Calculated properties

C$_6$H$_3$I$_2$NO$_3$ in P$\bar{1}$, triclinic; HSE06+D3; conventional cell volume: 453.8 Å³; number of atoms in the cell: 30
Ba8AuN2 in C2/m, monoclinic; r2SCAN+rVV10; conventional cell volume: 1130 Å³; number of atoms in the cell: 22
HfTi$_2$N$_3$ in I4/mmm, tetragonal; DFT-PBEsol; conventional cell volume (12 atoms): 121.6 Å³
Cu$_4$Zn$_2$Si$_2$SeS$_7$ in Pm, monoclinic; DFT-HSE06; conventional cell volume: 299.2 Å³; number of formula units Z: 1
Fe6Co5Ni in Cmmm; EAM (force field); conventional cell volume (24 atoms): 273.5 Å³
AcHgO6I in P312; rVV10; conventional cell volume (9 atoms): 145.9 Å³
UO$_3$ in Cmcm, orthorhombic; r2SCAN+rVV10; conventional cell volume: 229.0 Å³; number of atoms in the cell: 16
ZrN in P6$_3$/mmc, hexagonal; DFT-PBEsol; conventional cell volume (Z = 2): 47.20 Å³